First-principles data

AgIrF₆ (silver iridium fluoride) (R3̄, No. 148), (011̄2) slab, F termination above 2 F, from the bulk band edges by r²SCAN -> surface electron affinity 7.21 eV
Cd₃SiO₅ (tricadmium silicate) (P4/nmm, No. 129), (001) slab, half a layer of Cd termination above O, from the bulk band edges by HSE06 -> surface electron affinity 2.99 eV
AgP₁₅ (silver phosphide) (P1̄, No. 2), (001) slab, P termination above 2 P, 2 P, P and P, from the bulk band edges by HSE06 -> surface electron affinity 3.86 eV
Bi2Cu2O2TeS (P4mm), (101) surface, ending in S over Cu, from the bulk band edges by HSE06 -> surface electron affinity 4.54 eV
InAlCl₄ (indium aluminum chloride) (Pnma, No. 62), (210) slab, Cl termination above Cl and Cl, from the bulk band edges by r2SCAN+rVV10 -> surface electron affinity 2.84 eV
IrF4 (Fdd2), (010) surface, 9.5 Å film by GGA-PBEsol -> surface electron affinity 7.08 eV
ZrSnS4 (Pmc21), sheet, 2 layers by r2SCAN+D3(BJ) -> surface electron affinity 6.27 eV
ZnB₂O₄ (zinc metaborate) (C2/c, No. 15), (100) slab, B termination above 2 O, from the bulk band edges by r²SCAN -> surface electron affinity 1.82 eV
Ag3InAl2Se6 (I-4), (103) surface, ending in 3 Ag over 2 Se, from the bulk band edges by r2SCAN+rVV10 -> surface electron affinity 4.49 eV
Ca₂LaBiO₆ (calcium lanthanum bismuth oxide) (R3̄, No. 148), (112̄0) slab, thickness t = 12.0 Å by PBEsol+D3(BJ) -> surface electron affinity 3.63 eV
K3As (P63/mmc), (10-10) surface, ending in half a plane of K over K2As, from the bulk band edges by r2SCAN+rVV10 -> surface electron affinity 1.68 eV
PtSe₂ (platinum diselenide) (R3̄m, No. 166), two-dimensional (2D) nanosheet, number of layers: 1 by rVV10 -> surface electron affinity 4.56 eV